Task: estimate the r2SCAN meta-GGA result for Be replacing Ga adjacent to C replacing O (Be_{Ga}–C_{O}) in β-Ga2O3.
Answer: trap level Et − Ev (3+/+) 1.98 eV, trap level Et − Ev (+/-) 2.25 eV and trap level Et − Ev (-/2-) 3.10 eV

Q: What does r2SCAN meta-GGA give for EuCN2 (Pnma)?
A: The Eu local moment is 6.74 Bohr magnetons.

Task: estimate the HSE06 hybrid DFT result for SiSn (P3m1).
Answer: mass density 4.512 g cm⁻³, average nearest-neighbour interatomic distance 2.597 Å, a 4.240 Å, lattice constant c 34.71 Å and Sn-site bond length averaged over the 4 nearest neighbours 2.599 Å

Q: What does r2SCAN meta-GGA give for RbLiScF5 (C2/c)?
A: The unsigned quadrupole coupling constant (QCC) of Li is 0.019 MHz, the position of the highest-frequency peak in the lithium NQR spectrum is 0.011 MHz, the main component Vzz of the EFG tensor at Sc is 2.11 ×10²¹ V/m², the EFG asymmetry (Sc) is 0.86, the unsigned quadrupole coupling constant (QCC) of Sc is 11.2 MHz and the position of the highest-frequency peak in the scandium NQR spectrum is 2.21 MHz.